First-principles data

orthorhombic AlI3Cl4 [Pmn21] / at 0 K, r2SCAN+rVV10 / largest clamped electro-optic coefficient: 40.60 pm/V / max. n³r^S: 207.7 pm/V / maximum clamped electro-optic figure of merit n³r/ε (ε along the field): 44.42 pm/V